First-principles data

* Ti3V2Ga3 (Immm): r²SCAN electrons per atom (filled shells, Ti 3d) 2.9, band centre from the Fermi level (filled shells, Ti 3d) -1.51 eV, electrons per atom (filled shells, V 3d) 3.9, band centre from the Fermi level (filled shells, V 3d) -1.24 eV, electrons per atom (filled shells, Ga 4s) 1.2, band centre from the Fermi level (filled shells, Ga 4s) -6.88 eV
* C14H10N2O4S (P-1): r²SCAN+rVV10 electrons per atom (filled shells, N 2p) 2.5, band centre from the valence band top (filled shells, N 2p) -6.45 eV, electrons per atom (filled shells, S 3p) 1.5, band centre from the valence band top (filled shells, S 3p) -7.59 eV
* La$_{7}$Y (Fm$\bar{3}$m): r²SCAN electrons per atom (filled shells, La 5d) 2.4, band centre from the Fermi level (filled shells, La 5d) -0.91 eV, electrons per atom (filled shells, La 4f) 0.1, band centre from the Fermi level (filled shells, La 4f) -0.56 eV, electrons per atom (filled shells, Y 4d) 1.7, band centre from the Fermi level (filled shells, Y 4d) -0.85 eV
* MnCu4Zn (P4/mmm): r²SCAN electrons per atom (filled shells, Mn 3d) 5.6, band centre from the Fermi level (filled shells, Mn 3d) -3.16 eV, electrons per atom (filled shells, Cu 3d) 9.8, band centre from the Fermi level (filled shells, Cu 3d) -3.26 eV, electrons per atom (filled shells, Zn 3d) 10, band centre from the Fermi level (filled shells, Zn 3d) -7.71 eV
* Mg$_{2}$Rh$_{4}$InSn (P4/mmm): r²SCAN electrons per atom (filled shells, Rh 4d) 8.7, band centre from the Fermi level (filled shells, Rh 4d) -2.37 eV, electrons per atom (filled shells, In 5s) 1.2, band centre from the Fermi level (filled shells, In 5s) -6.61 eV, electrons per atom (filled shells, In 5p) 2.4, band centre from the Fermi level (filled shells, In 5p) -3.49 eV
* Y$_{3}$Ag$_{2}$Zn$_{7}$ (R$\bar{3}$m): r²SCAN electrons per atom (filled shells, Y 4d) 2.6, band centre from the Fermi level (filled shells, Y 4d) -1.90 eV, electrons per atom (filled shells, Ag 4d) 9.8, band centre from the Fermi level (filled shells, Ag 4d) -5.30 eV, electrons per atom (filled shells, Zn 3d) 10, band centre from the Fermi level (filled shells, Zn 3d) -7.40 eV
* Ca$_{2}$Mg$_{2}$Pd$_{15}$ (R$\bar{3}$m): r²SCAN electrons per atom (filled shells, Pd 4d) 9.4, band centre from the Fermi level (filled shells, Pd 4d) -2.57 eV
* Ba$_{4}$YMg$_{5}$ (P4/mmm): r²SCAN electrons per atom (filled shells, Ba 5p) 6.0, band centre from the Fermi level (filled shells, Ba 5p) -14.19 eV, electrons per atom (filled shells, Y 4d) 2.5, band centre from the Fermi level (filled shells, Y 4d) -0.97 eV